Simulation summary

ZrSeTe (space group P-3m1) by r²SCAN+D3(BJ) → unit cell volume 168.1 Å³, number of atoms in the cell 6, volume per atom 28.02 Å³
ZrTiV3Ni intermetallic (space group R3m) by HSE03 → unit cell volume (hexagonal axes, Z = 3) 266.9 Å³
C7H6N4Se3 (space group P-1) by r²SCAN+D3(BJ) → unit cell volume 512.9 Å³, number of atoms in the cell 40, volume per atom 12.82 Å³
NiICl (space group C2/m) by r²SCAN+U+rVV10 → unit cell volume (12 atoms) 300.7 Å³